DFT results

orthorhombic Hf₆MnRu₅ (Immm) | r²SCAN | volume of the unit cell 399.1 Å³ | number of formula units Z 2 | volume per atom 16.63 Å³
rhombohedral In₈NAs₇ (R3) | PET-MAD-S 1.6 (machine-learned potential) | volume of the unit cell (hexagonal axes) 1169 Å³ | number of atoms in the cell 48
rhombohedral Ca₂Au₃Si (R-3m) | GGA-PBEsol | cell volume V (hexagonal axes) 352.4 Å³ | number of atoms in the cell 18 | volume per atom 19.58 Å³
hexagonal Li₆ZnSi₃ (P-6m2) | r2SCAN+rVV10 | unit cell volume (Z = 1) 160.7 Å³
Ba-I | DFT-LDA | cell volume 107.5 Å³ | number of atoms in the cell 2
monoclinic ScBi₂SeS₃Cl (Cm) | GGA-PBEsol (remark: doubtful: it relaxed to a cell whose proportions differ from the given one's by over 8%) | unit cell volume (16 atoms) 366.6 Å³ | volume per atom 22.92 Å³
tetragonal TaTiNi₂ (P4/mmm) | GGA-PBEsol | unit cell volume 54.36 Å³ | number of atoms in the cell 4
monoclinic TaVSbTe₆ (P2) | r2SCAN+rVV10 | unit cell volume 527.6 Å³ | number of atoms in the cell 18
U2N2Se (P-3m1) | r²SCAN | unit cell volume 89.91 Å³ | number of formula units Z 1
hexagonal ReB (P-6m2) | r²SCAN | volume of the unit cell (2 atoms) 21.14 Å³ | volume per atom 10.57 Å³
monoclinic Sr₄SeSI₄ (C2/m) | vdW-DF-C09 | unit cell volume (20 atoms) 729.2 Å³ | volume per atom 36.46 Å³
monoclinic YCuSnSe₂S (Cc) | GGA-PBEsol | unit cell volume (24 atoms) 535.3 Å³ | volume per atom 22.30 Å³
B2 AlRu | DFT-LDA | volume of the unit cell (Z = 1) 25.83 Å³
orthorhombic BiCl₂F (Immm) | r2SCAN+rVV10 | cell volume 202.2 Å³ | number of atoms in the cell 8
tetragonal Cs₄LiCl₅ (P4/m) | r2SCAN+rVV10 | unit cell volume 322.8 Å³ | number of formula units Z 1
YGaSe2 (R-3m) | PET-OMat-S (machine-learned potential) | unit cell volume (hexagonal axes) 322.6 Å³ | number of atoms in the cell 12
Mg4Au3Cu (R-3m) | MACE-MPA-0 (machine-learned potential) | cell volume V (hexagonal axes) 418.7 Å³ | number of atoms in the cell 24
MgTiCoPt (F-43m) | r²SCAN | volume of the unit cell (16 atoms) 233.0 Å³ | volume per atom 14.56 Å³
orthorhombic AgCu₃ (Imma) | GGA-PBEsol | volume of the conventional unit cell 203.4 Å³ | number of formula units Z 4 | volume per atom 12.71 Å³
hexagonal LuPd₂Al (P6₃/mmc) | r²SCAN | cell volume (8 atoms) 143.8 Å³
orthorhombic Ti₃MoPb₂ (Cmmm) | GGA-PBEsol | unit-cell volume 217.3 Å³ | number of formula units Z 2
trigonal SnO₂ (P3₂21) | DFT-LDA | volume of the conventional unit cell (9 atoms) 126.0 Å³ | volume per atom 14.00 Å³
cubic AuAlGa (F-43m) | DFT-LDA | cell volume V 214.0 Å³ | number of formula units Z 4
orthorhombic CsSnI₃ (Pnma) | revPBE (remark: it relaxed far from the starting structure) | unit cell volume (20 atoms) 1033 Å³ | volume per atom 51.64 Å³
orthorhombic CdSbI (Cmcm) | rev-vdW-DF2 | cell volume 466.6 Å³ | number of formula units Z 4
orthorhombic ScGaB₂N₄ (Cmmm) | DFT-LDA | unit cell volume 131.0 Å³ | number of formula units Z 2 | volume per atom 8.191 Å³
triclinic NaLiTi₂H₂F₁₂ (P1) | r2SCAN0 | volume of the conventional unit cell 465.1 Å³ | number of formula units Z 2
orthorhombic Pb₂Hg₂SeSTe₂ (Pmm2) | GGA-PBEsol | unit cell volume 284.4 Å³ | number of formula units Z 1
orthorhombic In₄NSb₃ (Pmm2) | vdW-DF-cx | cell volume 236.1 Å³ | number of atoms in the cell 8 | volume per atom 29.52 Å³
tetragonal HfCrN (P4/nmm) | DFT-LDA | conventional cell volume 67.93 Å³ | number of atoms in the cell 6
monoclinic RbKLiBi (P2₁/m) | MACE-MPA-0 (machine-learned potential) | unit cell volume 313.1 Å³ | number of formula units Z 2
monoclinic C₉H₄ClN₃S₂ (P2₁/c) | rVV10 | volume of the unit cell 954.1 Å³ | number of formula units Z 4